Calculated properties

Compound, Symmetry, Case, Method, Remark, Result
AlC2Nb4Si, "P-6m2, no. 187", -, r2SCAN, -, shear modulus 111 GPa; Young's modulus of elasticity 279 GPa; Poisson ratio 0.26; ρ_calc 6.57 g cm⁻³; bulk modulus 196 GPa; universal elastic anisotropy (A_U) 0.70
MnFe2Ga, Fm-3m, -, vdW-DF-cx, not the ground state, "near-Fermi-level density of states (DOS, window half-width ≈ 0.2 eV) 0.428 states/eV per atom; Fermi velocity averaged over the Fermi surface 1.650 10⁵ m/s; spin polarization near the Fermi level 75.11 %; largest local spin magnetic moment μ_spin 2.316 μB"
Cu2NiSiSe4, Fmm2, -, r2SCAN, -, formation enthalpy -0.3 eV atom⁻¹
O5Pb3Ti, "P21, no. 4", "Li substituting for Pb (Li_Pb) (site 2 of 3), 1-in-12 replacement", PBEsol, -, cell spin magnetic moment 0.999 μB
Sn3Pb5, P-43m, -, PBEsol+D3(BJ), -, theoretical energy gap 0.0 eV
FeInIrTi, "F-43m, no. 216", -, HSE06, -, theoretical direct band gap 1.102 eV; Voigt–Reuss–Hill shear modulus 118.7 GPa; Young's modulus E in the Hill approximation 299.4 GPa; elastic stiffness coefficient c11 333.9 GPa; elastic stiffness coefficient c12 146.7 GPa; elastic stiffness coefficient c44 139.0 GPa
film of orthorhombic Sr2Ta2O7(010) on tetragonal CuGaSe2(110), -, -, r²SCAN+rVV10 with HSE06 band edges, -, valence-band offset (film minus the substrate) -3.17 eV; conduction-band offset (film minus the substrate) -0.176 eV
Ba/4H-SiC(000-1) contact, -, -, r2SCAN, -, interfacial energy 1.49 J m⁻²
Fe3Mn3Ni4Pt2, "P2/m, no. 10", -, PBEsol, -, net magnetic moment μ 1.8 μB per atom
CuAu-ordered InGaP2, P-4m2, Mg on In's site, r²SCAN with HSE06 band edges, -, (0/1-) defect level above the top of the valence band 0.04 eV; (0/1-) defect level below the bottom of the conduction band 1.71 eV
wurtzite GaN, P63mc, As on N's site next to Zn on Ga's site, HSE06, As_N–Zn_Ga(+3) can rearrange into a lower defect; As_N–Zn_Ga can rearrange into a lower defect, metastable (3+/2+) defect level above the top of the valence band 0.22 eV; metastable (3+/2+) defect level below the bottom of the conduction band 2.98 eV
cubic RbCl(100) covered by cubic ScPt3(100), -, -, r²SCAN+rVV10, -, shortest film–substrate distance 2.69 Å; interface dipole barrier 2.03 eV